compound; space group; functional; result
LaCr2C2; Fddd; r2SCAN with spin–orbit coupling; "Cr orbital magnetic moment (spin quantization axis along b) -0.017 μ_B; orbital magnetic moment of chromium with spins along c -0.024 μ_B"
orthorhombic AlZr2Si; Amm2; r2SCAN; "Im ε_inter at ħω = 0.5 eV 31; Im ε_inter at ħω = 0.75 eV 22; Im ε_inter at ħω = 1 eV 18; Im ε_inter at ħω = 1.25 eV 19; Im ε_inter at ħω = 1.5 eV 21; Im ε_inter at ħω = 2 eV 17"